Calculated properties

Compound, Space group, System, Functional, Result
strontium nickel phosphide (SrNiP), P2_13, -, r²SCAN, interband ε2 (0.5 eV) 60; interband ε2 (0.75 eV) 42; interband ε2 (1 eV) 11; interband ε2 (1.25 eV) 6.1; interband ε2 (1.5 eV) 16; interband ε2 (2 eV) 10
CdSn0.633Si0.367P2, I-42d, random alloy, HSE, calculated band gap with spin-orbit coupling 1.68 eV